DFT results

Ag3TeS (P-1); r²SCAN with spin-orbit coupling; electronic band gap (r2SCAN meta-GGA, SOC included) 0.00 eV